DFT results

Task: estimate the PBEsol+U result for CmO2 (Fm-3m, no. 225) ((111) plane strained biaxially by -1.5%, remaining dimensions unchanged).
Answer: net magnetic moment μ 2.00 μB/atom

Task: estimate the vdW-DF2 result for AgSb2Cl12 (P-1, no. 2).
Answer: mean atomic volume 28.0 Å³/atom